DFT results

Compound  Space group  Case  Method  Result
monoclinic Rb3MoBr6  P2_1/c  -  r2SCAN+U+rVV10  energy above the ground-state hull 14 meV atom⁻¹; density 3.87 g/cm3
TiS2/ML SnO contact  -  -  r2SCAN+rVV10  unrelaxed interfacial cleavage energy 0.247 J m-2; interface distance d 3.41 Å; work function Φ of the contact 5.97 eV; shift of the vacuum level caused by the 2D overlayer -0.572 eV
SrLa2P  R3m  -  r2SCAN+rVV10  mean Bader atomic volume of strontium 40.2 Å^3; mean Bader atomic volume of lanthanum 38.0 Å^3; mean Bader atomic volume of phosphorus 34.5 Å^3
tetragonal Ti3Pd4Sb4  I-42m  -  DFT (r2SCAN)  ∂E_g/∂p 4.5 meV/GPa; computed ∂E_g/∂(ln V) -0.53 eV; computed volume deformation potential of the minimum direct band gap -0.93 eV; bulk modulus under hydrostatic loading 117 GPa
Rb2LiInBr6  Fm-3m  -  r2SCAN+rVV10 shifted to the HSE06 gap  photon energy hν at the 10 per micron onset of direct absorption 4.11 eV; direct absorption coefficient at 589 nm 0.00 per μm; ideal PCE at 0.5 μm absorber thickness (direct transitions only) 1.7 %
wurtzite CdS  P63mc  -  DFT (r2SCAN)  hole effective mass in the Fröhlich model 0.86 m₀; electron Fröhlich mass 0.16 m₀
rhombohedral LiLa2Mg16  R3m  -  DFT (r2SCAN)  volume 25 Å3/atom
AuZn6Ga  P-1  -  DFT (r2SCAN)  C_abs/V of a small sphere in water (400–700 nm) 9.2 μm²/μm³; C_abs/V of a small sphere in water (700–1350 nm) 3.2 μm²/μm³
cubic TiTa3C4  Pm-3m  -  PBEsol+SOC  median phonon energy weighted by contribution to the resistivity at 77 K 16 meV
orthorhombic bismuth disulfide (BiS2)  Cmc2_1  -  r2SCAN+rVV10  magnetic moment per atom 0.0 μB per atom
trigonal SrCa2Te3  P-3m1  -  r2SCAN shifted to the HSE06 gap+SOC  computed offset of the absorption onset above the band gap 1.10 eV; photon energy hν at the 10 per micron onset of direct absorption 3.37 eV; direct absorption coefficient at 589 nm 0.00 per μm; ideal PCE at 0.5 μm absorber thickness (direct transitions only) 1.9 %
monoclinic Ba2SrB2S6  C2/m  -  r2SCAN+rVV10 shifted to the HSE06 gap  photon energy hν at the 1 per micron onset of direct absorption 3.80 eV; computed offset of the absorption onset above the band gap 0.71 eV; photon energy hν at the 10 per micron onset of direct absorption 4.22 eV; direct absorption coefficient at 589 nm 0.00 per μm; ideal PCE at 0.5 μm absorber thickness (direct transitions only) 0.8 %
rhombohedral HfVF6  R-3  -  hybrid DFT (HSE06)  computed energy band gap 4.0 eV
monoclinic AgZnInTe3  Cm  -  r2SCAN+rVV10  G-modulus 16 GPa; Young's modulus (Y) 44 GPa
NbAs(001)/TeO2(100)  -  -  r2SCAN+rVV10  shortest interfacial contact distance 1.90 Å
Fe13Ge3  Pm-3m  (310) surface  DFT (r2SCAN)  γ_surf 2.0 J m-2
Fe2Be17  R-3m  -  DFT (r2SCAN)  E_form -0.1 eV per atom
SrAgP  P63/mmc  S on P's site, in the growth that favours it most  r2SCAN with HSE06 band edges  defect formation energy of the +1 charge state for E_F at the valence band edge 1.52 eV; defect formation energy of the 0 charge state for E_F at the valence band edge 2.41 eV
tetragonal RaReO4  I4_1/a  -  r2SCAN shifted to the HSE06 gap  refractive index perpendicular to the c axis at 589 nm 2.15; n (E ∥ c, λ = 589 nm) 2.11
monoclinic LaZnFeSnO6  Pc  -  r2SCAN+U and HSE06  peak electromechanical coupling k² of the shear thickness mode 8.8 %; max. e31,f (clamped film) 1.69 C/m²; maximum piezoelectric energy-harvesting figure of merit (FOM) 16.5 GPa
monoclinic Sr3Co2IrO9  C2  -  r2SCAN+U  EFG tensor eigenvalue V_zz for Co 15.9 ×10²¹ V/m²; Co quadrupolar asymmetry parameter η_Q 0.19; magnitude of the Co quadrupole coupling constant 162 MHz; highest Co NQR frequency 34.5 MHz
triclinic BiVO(PO4)  P-1  -  r2SCAN+U  Pugh's ratio B/G 1.93; longitudinal elastic wave velocity (v_l) 4.77 km/s; S-wave velocity V_S 2.64 km/s; average speed of sound 2.94 km/s; Debye temp. 373 K; minimum lattice thermal conductivity κ_min 1.0 W m⁻¹ K⁻¹
orthorhombic La11Zn4Al9  Cmmm  -  DFT (r2SCAN)  magnetic moment per atom 0.0 μB per atom
trigonal tribarium diarsenide (Ba3As2)  P-3m1  -  r2SCAN+rVV10 shifted to the HSE06 gap  computed offset of the absorption onset above the band gap 0.34 eV; photon energy hν at the 10 per micron onset of direct absorption 1.78 eV; direct absorption coefficient at 589 nm 14 per μm; ideal PCE at 0.5 μm absorber thickness (direct transitions only) 18.5 %